Computed values

formula; space group; functional; energy above hull [meV/atom]; cohesive energy [eV/atom]; states at Fermi level [per eV per atom]; unenhanced Sommerfeld coefficient [mJ/(mol K²)]; density [g/cm³]
Y2RhZn2; C2/c; r²SCAN; 80; 3.87; 0.76; 9.00; 6.67
Sr2MnNi3As4; P-4m2; r²SCAN; 38; 3.97; 0.34; 8.1; 6.54